orthorhombic ZrVIr (space group No. 74) by r2SCAN meta-GGA → resistivity times mean free path along worst axis 15.8 ×10⁻¹⁶ Ω m²
tetragonal La4SnSb2 (space group No. 122) by r2SCAN+rVV10 → resistivity times mean free path along worst axis 31.2 ×10⁻¹⁶ Ω m²